First-principles data

- film of Ti3Al(0001) on InGaAs2(100) [zincblende (110)]: r2SCAN+rVV10 with HSE06 band edges (remark: this method failed a lab check: a barrier's change between two metals on one substrate) electron barrier -0.195 eV, hole barrier 0.754 eV
- V2CaO6 (No. 12), F at the O position, lattice site 4i, frac. coords [0.09, 0, 0.73]: r2SCAN with HSE06 band edges (remark: further charges may be stable) emission width at 300 K (hole capture at charge 0) 0.64 eV